DFT results

compound	symmetry	method	volume of the conventional unit cell (hexagonal axes) [Å³]	number of formula units Z
rhombohedral Ga$_2$InN$_3$	R3	GFN1-xTB (tight binding)	512.0	6